When a HfAl3/GaN(000-1) Schottky contact is calculated with r²SCAN, the γ_int is -0.83 J/m². We ran r²SCAN on CaGe2(01-11) surface (#164) and found that its specific surface energy is 0.64 J/m². We ran r²SCAN on AlSr2H7 (#15) and found that its electron DOS effective mass is 1.7 m_0, its electron effective density of states (Nc) at 300 K is 5.6e+19 per cm³, its gap to the next-higher conduction band is 0.25 eV, its effective mass of a hole (m*h) is 1.6 m_0, its density of states effective mass of holes is 2.4 m_0 and its valence-band effective DOS at 300 K is 9.4e+19 per cm³. We ran r²SCAN on a TiRe/SiGe(001) Schottky contact and found that its γ_int is 0.39 J/m². When Hf3Ge2 (#127) is calculated with r²SCAN, the one-dimensional r.m.s. amplitude of vibration of hafnium atoms at 298 K is 0.063 Å and the one-dimensional r.m.s. amplitude of vibration of germanium atoms at 298 K is 0.063 Å. When RuMnSc (#74) is calculated with r²SCAN, the elastic stiffness constant C11 is 165 GPa, the elastic stiffness constant C12 is 95.8 GPa, the elastic stiffness constant C13 is 107 GPa, the elastic stiffness constant C22 is 224 GPa, the elastic stiffness constant C23 is 114 GPa and the elastic stiffness constant C33 is 177 GPa. When SrIrAl2 (Cmcm) is calculated with r²SCAN, the ε1 at 633 nm is -6.8 and the imaginary part of the dielectric function at 633 nm is 7.3. When SnPdNd (#62) is calculated with r²SCAN, the free-carrier plasma frequency is 3.31 eV, the root mean square (RMS) electron velocity on the Fermi surface is 3.98 ×10⁵ m/s, the ρ·λ is 19.4 ×10⁻¹⁶ Ω m², the minimum unscreened plasma frequency is 2.94 eV, the largest intraband plasma frequency is 3.83 eV and the ρ × λ (best axis) is 13.5 ×10⁻¹⁶ Ω m².